CdBa2O3 (#44) was studied in r2SCAN+rVV10, where its conventional cell volume equals 225.0 Å³ and its number of formula units Z equals 2.